Simulation summary

| crystal | space group | functional | result |
|---|---|---|---|
| c-Zr₃N₄ | I4̄3d | r2SCAN | volume of the conventional unit cell 311.2 Å³; number of formula units Z 4 |
| Zr₄N₂SbS | P6̄m2 | HSE06 | unit cell volume (Z = 1) 127.4 Å³ |